Computed values

## Zr3Mo2 (space group R-3m), on the lattice of Ti3Mo2
PBEsol results
remark: doubtful
intraband plasma energy for polarisation parallel to the basal plane: 6.009 eV